compound & symmetry & case & method & remark & result \\
\hline
Ca$_3$LaV$_4$O$_{12}$ & Pm, no. 6 & - & r2SCAN+U & - & DOS at the Fermi level 0.082 per eV per atom \\
CdCON$_2$H$_4$Cl$_2$ & P$\bar{1}$, no. 2 & S$_{\mathrm{Cl}}$ center, Wyckoff position 2i (0.19, 0.69, 0.99) & HSE & - & transition level ε(0/+) measured from the VBM 0.38 eV; transition level ε(0/+) measured down from the CBM 4.87 eV; transition level ε(-/0) measured from the VBM 1.63 eV; transition level ε(-/0) measured down from the CBM 3.63 eV \\
Sc6Ru4FeCo & P4/mmm & 1 + 1 superlattice & GGA-PBEsol & - & E$_{form}$ -0.41 eV atom⁻¹ \\
SrZnCo(PO$_4$)$_2$ & P$\bar{1}$, no. 2 & - & r2SCAN+U & - & C45 0.2 GPa; C46 3.0 GPa; C56 5.9 GPa \\
As$_2$Te$_2$O$_9$ & Cc, no. 9 & - & r²SCAN & - & C46 6.1 GPa \\
CrTa2O5N & Cmmm & - & r2SCAN+U & - & T$_{CW}$ -25 K \\
In2CoAu3Sn3 & P3m1 & on the lattice of In2AgAu3Sn3 & HSE & - & density of states N(E) averaged over approximately E$_F$ ± 0.2 eV 0.291 states/eV per atom; largest atomic spin magnetic moment 2.584 Bohr magnetons \\
SnVTe$_4$ & C2/m, no. 12 & - & r2SCAN+rVV10 & - & V spin moment magnitude (with SOC) 1.79 Bohr magnetons \\
monoclinic yttrium sesquioxide & - & S$_{\mathrm{O}}$ center, Wyckoff site 2a, x = 0, y = 0, z = 0 & r2SCAN with HSE06 band edges & further charges may be stable & number of unpaired electrons (q = +4) 0.00; number of unpaired electrons (q = 0) 0.00; number of unpaired electrons (q = -1) 1; number of unpaired electrons (q = -2) 0.00 \\
Ti$_{15}$CrAl$_{16}$ & P4/mmm, no. 123 & - & r²SCAN & - & E$_{form}$ -0.42 eV atom⁻¹ \\
AuVTe$_4$ & P2/m, no. 10 & - & r2SCAN+rVV10 & - & V$_{zz}$(V) -6.37 ×10²¹ V/m²; EFG asymmetry parameter η at the V site 0.32; magnitude of the V quadrupole coupling constant 8.00 MHz; highest nuclear quadrupole resonance frequency of vanadium 1.70 MHz \\
Ni$_6$Zn$_2$N & Fm$\bar{3}$m, no. 225 & - & GGA-PBEsol & - & cell volume per atom 10.4 Å³/atom \\
NaSCN (sodium sulfocyanate) & Pnma, no. 62 & (011) facet & the study of adsorption in HSE06+D4 (starting from r2SCAN's structures) & - & H adsorption energy (HSE06+D4) 1.39 eV \\
La$_2$MgTiO$_6$ (lanthanum magnesium titanate) & P2$_1$/c, no. 14 & Vac$_{\mathrm{O}}$ center, site multiplicity 4, Wyckoff letter e, coordinates 0.33 0.22 0.04 & r2SCAN with HSE06 band edges & further charges may be stable & zero-phonon line (ZPL) for hole capture at q = +1 3.36 eV; relaxation energy for hole capture in charge state +1 0.91 eV; average vibrational quantum for hole capture by a center of charge +1 58 meV; lower bound to the Huang-Rhys S factor for hole capture at a centre in charge state +1 15.7; classical NMP hole-capture barrier (initial charge state +1) 1.65 eV; PL band maximum ħω_max for radiative capture of a VBM hole in charge state +1 2.45 eV \\
MgCd2ZnTe4 & I-4 & - & HSE06+D3 & - & cell volume per atom 31.5 Å³/atom \\
Ag2CdSiS4 & Pmn21 & Cd 3d core level, reference: cadmium, in space group 194 & r²SCAN & - & binding energy relative to the valence band maximum 404.92 eV; core-level shift (CLS) -0.28 eV; initial-state CLS -1.41 eV; core-hole screening contribution to the binding energy shift 1.13 eV \\
4H-SiC (000$\bar{1}$)–NbGa$_3$ interface & - & - & r2SCAN with HSE06 band edges & this method failed its lab check & n-type Schottky barrier 1.89 eV; p-type Schottky barrier 1.25 eV \\
In$_4$Ga$_2$Te$_3$Se$_3$ & P3m1, no. 156 & - & HSE06+D3 & - & a-axis lattice constant 4.093 Å; cell parameter along the c axis 25.96 Å; volumetric mass density 5.373 g/cc; average nearest-neighbor distance 2.658 Å; d$_{min}$(In–first shell) 2.613 Å; longest In–X distance (X = first-shell neighbor) 2.792 Å \\
GeSiO4 & Cmcm & - & HSE & - & calculated band gap E$_g$ 4.49 eV \\
AlP (110) [F$\bar{4}$3m] covered by K$_2$Se (110) [Fm$\bar{3}$m] & - & - & r2SCAN+rVV10 & - & ideal work of separation 0.77 J m-2; shortest distance across the interface 2.42 Å; interfacial dipole -2.54 eV \\
Y$_3$Pd$_2$Al$_9$ & Immm, no. 71 & - & r²SCAN & metallic, and in good metals electrons carry most of the heat & Pugh's ratio B/G 1.55; longitudinal speed of sound 6.12 km s⁻¹; speed of sound (transverse waves) 3.60 km s⁻¹; v$_m$ 3.99 km s⁻¹; θ$_D$ 448 K; minimum lattice thermal conductivity 1.1 W m-1 K-1 \\
Al$_{27.2}$Lu$_{12.8}$O$_{60}$ glass & - & - & r2SCAN+rVV10 & a learned potential made the glass & minimum thermal conductivity at room temperature (Cahill-Pohl model) 1.1 W m-1 K-1; Cahill–Pohl κ$_{min}$ in the high-temperature limit 1.3 W m-1 K-1; v$_L$ 5.65 km s⁻¹; transverse sound velocity 3.08 km s⁻¹ \\
Ag$_2$PdCoF$_6$ & P$\bar{1}$, no. 2 & (110) facet, 6.4 Å thick layer & r²SCAN & - & total magnetic moment per atom 0.30 μB per atom \\
Ag2CdSiSe4 & I-42m & -0.5% uniaxial strain along [001] & GGA-PBEsol & - & E$_{strain}$ 0.057 meV per atom; uniaxial tensile stress (negative in compression) -0.144 GPa \\